Computed values

C17H12F3NO2 in P-1, triclinic was studied in r2SCAN+rVV10 shifted to the HSE06 gap, where its lowest photon energy with direct absorption coefficient α_dir ≥ 1 μm⁻¹ equals 3.92 eV, its computed absorption onset energy minus bandgap equals 0.06 eV, its lowest photon energy with direct absorption coefficient α_dir ≥ 10 μm⁻¹ equals 4.09 eV, its direct absorption coefficient at 589 nm equals 0.00 per μm and its limiting efficiency of a 0.5-micrometre-thick solar cell based on the direct absorption spectrum equals 0.1 %.
LiTl(CO3)2 in R-3, rhombohedral was studied in r2SCAN shifted to the HSE06 gap, where its lowest photon energy with direct absorption coefficient α_dir ≥ 1 μm⁻¹ equals 4.37 eV, its computed absorption onset energy minus bandgap equals 0.92 eV, its lowest photon energy with direct absorption coefficient α_dir ≥ 10 μm⁻¹ equals 4.43 eV, its direct absorption coefficient at 589 nm equals 0.00 per μm and its limiting efficiency of a 0.5-micrometre-thick solar cell based on the direct absorption spectrum equals 0.0 %.
Within r2SCAN+rVV10 shifted to the HSE06 gap, C8H5NOS2 in Pna21, orthorhombic is found to have a lowest photon energy with direct absorption coefficient α_dir ≥ 1 μm⁻¹ of 3.67 eV, a computed absorption onset energy minus bandgap of 0.02 eV, a lowest photon energy with direct absorption coefficient α_dir ≥ 10 μm⁻¹ of 3.72 eV, a direct absorption coefficient at 589 nm of 0.00 per μm and a limiting efficiency of a 0.5-micrometre-thick solar cell based on the direct absorption spectrum of 0.6 %.
Within r2SCAN shifted to the HSE06 gap, LiCa2IO6 in P21/c, monoclinic is found to have a lowest photon energy with direct absorption coefficient α_dir ≥ 1 μm⁻¹ of 5.35 eV, a computed absorption onset energy minus bandgap of 0.32 eV, a lowest photon energy with direct absorption coefficient α_dir ≥ 10 μm⁻¹ of 5.76 eV, a direct absorption coefficient at 589 nm of 0.00 per μm and a limiting efficiency of a 0.5-micrometre-thick solar cell based on the direct absorption spectrum of 0.0 %.
C20H18O2 in P-1, triclinic was studied in r2SCAN+rVV10 shifted to the HSE06 gap, where its lowest photon energy with direct absorption coefficient α_dir ≥ 1 μm⁻¹ equals 4.72 eV, its computed absorption onset energy minus bandgap equals 0.02 eV, its lowest photon energy with direct absorption coefficient α_dir ≥ 10 μm⁻¹ equals 5.35 eV, its direct absorption coefficient at 589 nm equals 0.00 per μm and its limiting efficiency of a 0.5-micrometre-thick solar cell based on the direct absorption spectrum equals 0.0 %.
LiPbRhF6 in P-31c, trigonal was studied in r2SCAN shifted to the HSE06 gap, where its lowest photon energy with direct absorption coefficient α_dir ≥ 1 μm⁻¹ equals 4.07 eV, its computed absorption onset energy minus bandgap equals 0.08 eV, its lowest photon energy with direct absorption coefficient α_dir ≥ 10 μm⁻¹ equals 4.32 eV, its direct absorption coefficient at 589 nm equals 0.00 per μm and its limiting efficiency of a 0.5-micrometre-thick solar cell based on the direct absorption spectrum equals 0.0 %.
Within r2SCAN shifted to the HSE06 gap + spin-orbit coupling, TlMgBr2Cl in P4/mmm, tetragonal is found to have a lowest photon energy with direct absorption coefficient α_dir ≥ 1 μm⁻¹ of 4.10 eV, a computed absorption onset energy minus bandgap of 0.14 eV, a lowest photon energy with direct absorption coefficient α_dir ≥ 10 μm⁻¹ of 4.64 eV, a direct absorption coefficient at 589 nm of 0.00 per μm and a limiting efficiency of a 0.5-micrometre-thick solar cell based on the direct absorption spectrum of 0.0 %.
Within r2SCAN+rVV10 shifted to the HSE06 gap, C22H20B2F8N4 in P-1, triclinic is found to have a lowest photon energy with direct absorption coefficient α_dir ≥ 1 μm⁻¹ of 3.57 eV, a computed absorption onset energy minus bandgap of 0.07 eV, a lowest photon energy with direct absorption coefficient α_dir ≥ 10 μm⁻¹ of 3.59 eV, a direct absorption coefficient at 589 nm of 0.00 per μm and a limiting efficiency of a 0.5-micrometre-thick solar cell based on the direct absorption spectrum of 1.0 %.
BaSrSeF2 in P4mm, tetragonal was studied in r2SCAN+rVV10 shifted to the HSE06 gap, where its lowest photon energy with direct absorption coefficient α_dir ≥ 1 μm⁻¹ equals 3.49 eV, its computed absorption onset energy minus bandgap equals 0.03 eV, its lowest photon energy with direct absorption coefficient α_dir ≥ 10 μm⁻¹ equals 4.36 eV, its direct absorption coefficient at 589 nm equals 0.00 per μm and its limiting efficiency of a 0.5-micrometre-thick solar cell based on the direct absorption spectrum equals 1.2 %.
Within r2SCAN+rVV10 shifted to the HSE06 gap, Ba2MgS3 in Pnma, orthorhombic is found to have a lowest photon energy with direct absorption coefficient α_dir ≥ 1 μm⁻¹ of 3.56 eV, a computed absorption onset energy minus bandgap of 0.33 eV, a lowest photon energy with direct absorption coefficient α_dir ≥ 10 μm⁻¹ of 4.38 eV, a direct absorption coefficient at 589 nm of 0.00 per μm and a limiting efficiency of a 0.5-micrometre-thick solar cell based on the direct absorption spectrum of 0.9 %.
Within r2SCAN shifted to the HSE06 gap + spin-orbit coupling, KBiCdBr6 in P-31c is found to have a lowest photon energy with direct absorption coefficient α_dir ≥ 1 μm⁻¹ of 3.40 eV, a computed absorption onset energy minus bandgap of 0.05 eV, a lowest photon energy with direct absorption coefficient α_dir ≥ 10 μm⁻¹ of 3.40 eV, a direct absorption coefficient at 589 nm of 0.00 per μm and a limiting efficiency of a 0.5-micrometre-thick solar cell based on the direct absorption spectrum of 1.7 %.
CsNaLiH3 in Cmcm was studied in r2SCAN shifted to the HSE06 gap, where its lowest photon energy with direct absorption coefficient α_dir ≥ 1 μm⁻¹ equals 4.57 eV, its computed absorption onset energy minus bandgap equals 0.71 eV, its lowest photon energy with direct absorption coefficient α_dir ≥ 10 μm⁻¹ equals 4.85 eV, its direct absorption coefficient at 589 nm equals 0.00 per μm and its limiting efficiency of a 0.5-micrometre-thick solar cell based on the direct absorption spectrum equals 0.0 %.
Within r2SCAN+U shifted to the HSE06 gap, FrNiAlF6 in Imma is found to have a lowest photon energy with direct absorption coefficient α_dir ≥ 1 μm⁻¹ of 6.78 eV, a computed absorption onset energy minus bandgap of 0.41 eV, a lowest photon energy with direct absorption coefficient α_dir ≥ 10 μm⁻¹ of 7.61 eV, a direct absorption coefficient at 589 nm of 0.00 per μm and a limiting efficiency of a 0.5-micrometre-thick solar cell based on the direct absorption spectrum of 0.0 %.
Within r2SCAN shifted to the HSE06 gap, SrCa2Si3O9 in P-1, triclinic is found to have a lowest photon energy with direct absorption coefficient α_dir ≥ 1 μm⁻¹ of 7.24 eV, a computed absorption onset energy minus bandgap of 0.78 eV, a lowest photon energy with direct absorption coefficient α_dir ≥ 10 μm⁻¹ of 8.22 eV, a direct absorption coefficient at 589 nm of 0.00 per μm and a limiting efficiency of a 0.5-micrometre-thick solar cell based on the direct absorption spectrum of 0.0 %.
Within r2SCAN+rVV10 shifted to the HSE06 gap, NaAg2Br2Cl in Cmc21, orthorhombic is found to have a lowest photon energy with direct absorption coefficient α_dir ≥ 1 μm⁻¹ of 3.30 eV, a computed absorption onset energy minus bandgap of 0.02 eV, a lowest photon energy with direct absorption coefficient α_dir ≥ 10 μm⁻¹ of 4.71 eV, a direct absorption coefficient at 589 nm of 0.00 per μm and a limiting efficiency of a 0.5-micrometre-thick solar cell based on the direct absorption spectrum of 2.2 %.
Li6UO6 in R-3m was studied in r2SCAN shifted to the HSE06 gap, where its lowest photon energy with direct absorption coefficient α_dir ≥ 1 μm⁻¹ equals 4.64 eV, its computed absorption onset energy minus bandgap equals 0.58 eV, its lowest photon energy with direct absorption coefficient α_dir ≥ 10 μm⁻¹ equals 5.36 eV, its direct absorption coefficient at 589 nm equals 0.00 per μm and its limiting efficiency of a 0.5-micrometre-thick solar cell based on the direct absorption spectrum equals 0.0 %.
Ce5Y2O13 in R3m, rhombohedral was studied in r2SCAN shifted to the HSE06 gap, where its lowest photon energy with direct absorption coefficient α_dir ≥ 1 μm⁻¹ equals 3.02 eV, its computed absorption onset energy minus bandgap equals 0.31 eV, its lowest photon energy with direct absorption coefficient α_dir ≥ 10 μm⁻¹ equals 3.69 eV, its direct absorption coefficient at 589 nm equals 0.00 per μm and its limiting efficiency of a 0.5-micrometre-thick solar cell based on the direct absorption spectrum equals 3.9 %.
Nd6Si4S17 in P-1, triclinic was studied in r2SCAN shifted to the HSE06 gap (remark: 4f levels left out), where its lowest photon energy with direct absorption coefficient α_dir ≥ 1 μm⁻¹ equals 3.58 eV, its computed absorption onset energy minus bandgap equals 0.15 eV, its lowest photon energy with direct absorption coefficient α_dir ≥ 10 μm⁻¹ equals 3.99 eV, its direct absorption coefficient at 589 nm equals 0.00 per μm and its limiting efficiency of a 0.5-micrometre-thick solar cell based on the direct absorption spectrum equals 1.0 %.
Within r2SCAN+rVV10 shifted to the HSE06 gap, C16H12N2O5Zn in P21, monoclinic is found to have a lowest photon energy with direct absorption coefficient α_dir ≥ 1 μm⁻¹ of 3.63 eV, a computed absorption onset energy minus bandgap of 0.00 eV, a lowest photon energy with direct absorption coefficient α_dir ≥ 10 μm⁻¹ of 3.92 eV, a direct absorption coefficient at 589 nm of 0.00 per μm and a limiting efficiency of a 0.5-micrometre-thick solar cell based on the direct absorption spectrum of 0.8 %.
Within r2SCAN+rVV10 shifted to the HSE06 gap, Na2PbHgCl6 in R3, rhombohedral is found to have a lowest photon energy with direct absorption coefficient α_dir ≥ 1 μm⁻¹ of 3.81 eV, a computed absorption onset energy minus bandgap of 0.39 eV, a lowest photon energy with direct absorption coefficient α_dir ≥ 10 μm⁻¹ of 3.81 eV, a direct absorption coefficient at 589 nm of 0.00 per μm and a limiting efficiency of a 0.5-micrometre-thick solar cell based on the direct absorption spectrum of 0.2 %.
Tl2PbP2O7 in R32, rhombohedral was studied in r2SCAN shifted to the HSE06 gap + spin-orbit coupling, where its lowest photon energy with direct absorption coefficient α_dir ≥ 1 μm⁻¹ equals 4.03 eV, its computed absorption onset energy minus bandgap equals 0.67 eV, its lowest photon energy with direct absorption coefficient α_dir ≥ 10 μm⁻¹ equals 4.43 eV, its direct absorption coefficient at 589 nm equals 0.00 per μm and its limiting efficiency of a 0.5-micrometre-thick solar cell based on the direct absorption spectrum equals 0.0 %.
Within r2SCAN+rVV10 shifted to the HSE06 gap, C7H6ClNO2 in P-1, triclinic is found to have a lowest photon energy with direct absorption coefficient α_dir ≥ 1 μm⁻¹ of 4.62 eV, a computed absorption onset energy minus bandgap of 0.00 eV, a lowest photon energy with direct absorption coefficient α_dir ≥ 10 μm⁻¹ of 4.63 eV, a direct absorption coefficient at 589 nm of 0.00 per μm and a limiting efficiency of a 0.5-micrometre-thick solar cell based on the direct absorption spectrum of 0.0 %.
Within r2SCAN+U shifted to the HSE06 gap, CrO in Cccm, orthorhombic is found to have a lowest photon energy with direct absorption coefficient α_dir ≥ 1 μm⁻¹ of 3.28 eV, a computed absorption onset energy minus bandgap of 0.43 eV, a lowest photon energy with direct absorption coefficient α_dir ≥ 10 μm⁻¹ of 3.49 eV, a direct absorption coefficient at 589 nm of 0.00 per μm and a limiting efficiency of a 0.5-micrometre-thick solar cell based on the direct absorption spectrum of 2.2 %.
Within r2SCAN+rVV10 shifted to the HSE06 gap, Na4CaGe2Se6 in C2, monoclinic is found to have a lowest photon energy with direct absorption coefficient α_dir ≥ 1 μm⁻¹ of 2.83 eV, a computed absorption onset energy minus bandgap of 0.02 eV, a lowest photon energy with direct absorption coefficient α_dir ≥ 10 μm⁻¹ of 3.30 eV, a direct absorption coefficient at 589 nm of 0.00 per μm and a limiting efficiency of a 0.5-micrometre-thick solar cell based on the direct absorption spectrum of 6.5 %.
Within r2SCAN+U+rVV10 shifted to the HSE06 gap, Cs3VBr6 in R-3c, rhombohedral is found to have a lowest photon energy with direct absorption coefficient α_dir ≥ 1 μm⁻¹ of 3.31 eV, a computed absorption onset energy minus bandgap of 0.46 eV, a lowest photon energy with direct absorption coefficient α_dir ≥ 10 μm⁻¹ of 3.86 eV, a direct absorption coefficient at 589 nm of 0.00 per μm and a limiting efficiency of a 0.5-micrometre-thick solar cell based on the direct absorption spectrum of 2.7 %.
Within r2SCAN+rVV10 shifted to the HSE06 gap, CsRb2CaBr5 in Immm, orthorhombic is found to have a lowest photon energy with direct absorption coefficient α_dir ≥ 1 μm⁻¹ of 5.41 eV, a computed absorption onset energy minus bandgap of 0.24 eV, a lowest photon energy with direct absorption coefficient α_dir ≥ 10 μm⁻¹ of 6.37 eV, a direct absorption coefficient at 589 nm of 0.00 per μm and a limiting efficiency of a 0.5-micrometre-thick solar cell based on the direct absorption spectrum of 0.0 %.
RbK(OH)Cl in P21/m was studied in r2SCAN shifted to the HSE06 gap, where its lowest photon energy with direct absorption coefficient α_dir ≥ 1 μm⁻¹ equals 5.56 eV, its computed absorption onset energy minus bandgap equals 0.15 eV, its lowest photon energy with direct absorption coefficient α_dir ≥ 10 μm⁻¹ equals 7.15 eV, its direct absorption coefficient at 589 nm equals 0.00 per μm and its limiting efficiency of a 0.5-micrometre-thick solar cell based on the direct absorption spectrum equals 0.0 %.
Within r2SCAN+rVV10 shifted to the HSE06 gap, C10H8O2 in P-1, triclinic is found to have a lowest photon energy with direct absorption coefficient α_dir ≥ 1 μm⁻¹ of 5.31 eV, a computed absorption onset energy minus bandgap of 0.42 eV, a lowest photon energy with direct absorption coefficient α_dir ≥ 10 μm⁻¹ of 5.50 eV, a direct absorption coefficient at 589 nm of 0.00 per μm and a limiting efficiency of a 0.5-micrometre-thick solar cell based on the direct absorption spectrum of 0.0 %.
TlSrPS4 in Pnma, orthorhombic was studied in r2SCAN+rVV10 shifted to the HSE06 gap, where its lowest photon energy with direct absorption coefficient α_dir ≥ 1 μm⁻¹ equals 3.36 eV, its computed absorption onset energy minus bandgap equals 0.50 eV, its lowest photon energy with direct absorption coefficient α_dir ≥ 10 μm⁻¹ equals 4.05 eV, its direct absorption coefficient at 589 nm equals 0.00 per μm and its limiting efficiency of a 0.5-micrometre-thick solar cell based on the direct absorption spectrum equals 2.2 %.
C13H15BrF4N2 in Cc, monoclinic was studied in r2SCAN+rVV10 shifted to the HSE06 gap, where its lowest photon energy with direct absorption coefficient α_dir ≥ 1 μm⁻¹ equals 4.20 eV, its computed absorption onset energy minus bandgap equals 0.07 eV, its lowest photon energy with direct absorption coefficient α_dir ≥ 10 μm⁻¹ equals 5.14 eV, its direct absorption coefficient at 589 nm equals 0.00 per μm and its limiting efficiency of a 0.5-micrometre-thick solar cell based on the direct absorption spectrum equals 0.0 %.
Rb2SrCr2O8 in R-3m, rhombohedral was studied in r2SCAN shifted to the HSE06 gap, where its lowest photon energy with direct absorption coefficient α_dir ≥ 1 μm⁻¹ equals 4.54 eV, its computed absorption onset energy minus bandgap equals 0.18 eV, its lowest photon energy with direct absorption coefficient α_dir ≥ 10 μm⁻¹ equals 4.58 eV, its direct absorption coefficient at 589 nm equals 0.00 per μm and its limiting efficiency of a 0.5-micrometre-thick solar cell based on the direct absorption spectrum equals 0.0 %.
LiLa2TaO6 in P21/c was studied in r2SCAN shifted to the HSE06 gap, where its lowest photon energy with direct absorption coefficient α_dir ≥ 1 μm⁻¹ equals 5.68 eV, its computed absorption onset energy minus bandgap equals 0.04 eV, its lowest photon energy with direct absorption coefficient α_dir ≥ 10 μm⁻¹ equals 5.89 eV, its direct absorption coefficient at 589 nm equals 0.00 per μm and its limiting efficiency of a 0.5-micrometre-thick solar cell based on the direct absorption spectrum equals 0.0 %.